Calculated properties

We ran isotropic Eliashberg theory in r2SCAN on V₃Mo₃Si₂ (R32) and found that its superconducting transition temperature from isotropic Eliashberg theory is 0.2 K.
When PdSbAs (P2₁3) is calculated with isotropic Eliashberg theory in r2SCAN, the superconducting transition temperature from isotropic Eliashberg theory is 0.0 K.
We ran isotropic Eliashberg theory in r2SCAN on V₄C₃ (Cmmm) and found that its superconducting transition temperature from isotropic Eliashberg theory is 2.4 K.
When Ta₄N₅ (I4/m) is calculated with isotropic Eliashberg theory in PBEsol, the superconducting transition temperature from isotropic Eliashberg theory is 5.1 K.
We ran isotropic Eliashberg theory in PBEsol on Pt7InGe2 (I4/mmm) and found that its superconducting transition temperature from isotropic Eliashberg theory is 0.0 K.
When Y8C3O (R-3m) is calculated with isotropic Eliashberg theory in r2SCAN, the superconducting transition temperature from isotropic Eliashberg theory is 0.0 K.
When ZrHg₃ (Pm3̄m) (spin-orbit: if heavy) is calculated with Eliashberg theory (on r2SCAN's linear response, with PBEsol's spin-orbit correction), the superconducting transition temperature from isotropic Eliashberg theory is 1.6 K, the anisotropic Eliashberg Tc (r2SCAN, with any spin-orbit correction) is 1.9 K, the EPC constant λ is 0.64, the Allen-Dynes logarithmic average frequency ωln (r2SCAN, any SOC correction included) is 7.6 meV, the Sommerfeld coefficient γ (r2SCAN, SOC-corrected where applicable) is 12.11 mJ/(mol K²) and the clean-limit London penetration depth (r2SCAN, with any spin-orbit correction) is 61 nm. Measurements on it find a superconducting temperature of 3.28 K.